Cu2Al2TeS3 (space group C2)
functional: hybrid DFT (HSE06)
calculated band gap: 2.38 eV

hexagonal YPtSn (space group P-62m)
functional: DFT (r2SCAN)
calculated band gap: 0.00 eV

AgSn2Te3 (space group Immm)
functional: LAK
calculated band gap: 0.00 eV

C4H5NO4S (space group P-1), -1% biaxial strain in the (100) plane
functional: HSE06+D3(BJ)
calculated band gap: 4.85 eV